First-principles data

At the r2SCAN+U level, PbNpOsO$_{6}$ (P-31c) shows a mean Bader atomic volume of lead of 22.2 Å^3, a mean Bader atomic volume of neptunium of 15.8 Å^3, a mean Bader atomic volume of osmium of 11.0 Å^3 and a mean Bader atomic volume of oxygen of 14.8 Å^3.
At the DFT (r2SCAN) level, La3Pd4Cu2 (C2/m) shows a N(E$_{F}$) of 0.38 per eV per atom.
According to DFT (r2SCAN), a neutral $\mathrm{V_{O}}$ center in perovskite SrBiO$_{3}$ (4e site (0.23, 0.69, 0.45), under O-rich conditions) has a change in total magnetic moment of 0.0 μ_B.
According to r2SCAN+U, MoO(PO$_{4}$) (Cc) has a ΔE$_{f}$ of -2.25 eV per atom.
At the r2SCAN with HSE06 band edges level, a $\mathrm{H_{i}}$ center in SrAs$_{2}$O$_{6}$ (P-31m) (at the chemical potential limit most favorable to the defect) shows an E$_{form}$ at the VBM (q = +1) of -2.15 eV, an E$_{form}$ at the VBM (q = 0) of 2.57 eV and an E$_{form}$ at the VBM (q = -1) of 7.02 eV.
At the hybrid DFT (HSE06) level, BaSr$_{3}$Ca$_{4}$Sn$_{4}$ (Pm) shows a calculated energy gap of 0.66 eV.
At the DFT (r2SCAN) level, HfCo$_{2}$Ga$_{5}$ (I4/mmm) shows a Hf 5d projected DOS at the Fermi level (states/eV per Hf atom) of 0.54, a Co 3d projected DOS at the Fermi level (states/eV per Co atom) of 0.70, a Ga 4s projected DOS at the Fermi level (states/eV per Ga atom) of 0.022 and a Ga 4p projected DOS at the Fermi level (states/eV per Ga atom) of 0.13.
At the r2SCAN+U level, K$_{3}$Sr$_{2}$MoO$_{6}$ (C2/m) shows a ΔE$_{f}$ of -2.30 eV per atom.
According to MACE-MPA-0 (machine-learned potential), B2CS (I-42d) has an atomic volume of 9.2 A^3/atom.
According to hybrid DFT (HSE06), lithium tetrachlorogallate (I-4) has a ΔE$_{f}$ of -1.51 eV per atom.
According to DFT (r2SCAN), Pd5As (C2/m) has a ΔE$_{f}$ of -0.27 eV per atom.
At the r2SCAN+rVV10 level, In$_{2}$Bi (Cmcm) shows an electric field gradient V$_{zz}$ at Bi of -22.7 ×10²¹ V/m², an EFG asymmetry parameter η at the Bi site of 0.10, a Bi quadrupolar coupling magnitude of 232 MHz and a highest Bi NQR frequency of 38.6 MHz.
At the DFT (r2SCAN) level, MgZr$_{5}$In$_{3}$ (P6$_{3}$/mcm) shows an atomic volume of 22.2 A^3/atom.
According to DFT (r2SCAN), LaFe$_{2}$Al$_{9}$ (P6/mmm) has a magnetic moment per atom of 0.00 μB/atom.
At the r2SCAN+rVV10 level, Ba2SrGa2As4 (C2/m) (at 300 K) shows an a-axis lattice thermal conductivity of a single 100 nm grain of 1.1 W/m-K, an intragrain lattice thermal conductivity along b for a grain size of 100 nm of 2.2 W/m-K and a κ$_{L}$ along c in a single 100 nm grain of 0.91 W/m-K.
According to r2SCAN+rVV10 with HSE06 band edges, a $\mathrm{Al_{Sn}}$ center in Mg$_{4}$SnSe$_{6}$ (Cc) has a zero-phonon energy for electron capture at a centre of charge 0 of 1.68 eV, a d$_{FC}$ (electron capture, initial charge state 0) of 0.78 eV, an average phonon energy ⟨ħω⟩ for electron trapping at a defect of charge 0 of 25 meV, a lower limit of the Huang-Rhys parameter for electron capture at q = 0 of 31.5, a classical barrier for nonradiative electron capture in the 0 charge state of 0.26 eV and a free-to-bound emission peak (radiative electron capture, initial q = 0) of 0.90 eV.